Computed values

r2SCAN meta-GGA gives Ti₅O₉ in C2/m a volume of the conventional unit cell (28 atoms) of 307.7 Å³.
r2SCAN meta-GGA gives MgTaVRhIr₂Sb₃ in Cm a cell volume of 348.3 Å³ and a number of formula units Z of 2.
DFT (PBEsol) gives Y3In4AlN8 in C222 a unit cell volume of 408.1 Å³ and a number of formula units Z of 2.
GAM gives ScCsMo₂O₈ in P3̄m1 a unit cell volume (Z = 1) of 246.7 Å³.
r2SCAN+rVV10 gives BaCl2 in P42/mnm a conventional cell volume (Z = 2) of 234.6 Å³.
r2SCAN meta-GGA gives Mg₃Pd₂ in R3̄ a cell volume (hexagonal axes) of 807.8 Å³ and a number of atoms in the cell of 45.
r2SCAN meta-GGA gives A15 V₃As in Pm3̄n a unit-cell volume of 104.1 Å³ and a number of formula units Z of 2.
HISS predicts that La₄Y₄BiSb₃ in I4mm has a unit cell volume (24 atoms) of 756.7 Å³.
optB86b-vdW gives LiHS·H₂O in Cmc2₁ a volume of the unit cell (Z = 4) of 287.8 Å³ and a volume per atom of 11.99 Å³.
r2SCAN+rVV10 predicts that Ga₂SnGeO₂(BO₃)₂ in P2₁/m has a unit cell volume of 328.4 Å³ and a number of atoms in the cell of 28.
DFT (PBEsol) predicts that Cd₄Se₃S in Amm2 has a unit cell volume of 458.7 Å³ and a number of formula units Z of 2.
r2SCAN meta-GGA gives NaPbFe₂O₆ in Pc a cell volume (Z = 2) of 210.6 Å³ and a volume per atom of 10.53 Å³.
DFT (PBEsol) predicts that Hf3TaWSi3N in P-31m has a volume of the conventional unit cell of 266.6 Å³ and a number of atoms in the cell of 18.
r2SCAN+rVV10 gives Sn₃CuO₄ in Amm2 a unit-cell volume (Z = 2) of 271.2 Å³.
r2SCAN meta-GGA gives Y₂Ag₃ScS₆ in C2/m a conventional cell volume of 529.9 Å³ and a number of formula units Z of 2.
r2SCAN+SOC predicts that Pb₄Se₃Te in Cmmm has a conventional cell volume of 489.3 Å³ and a number of atoms in the cell of 16.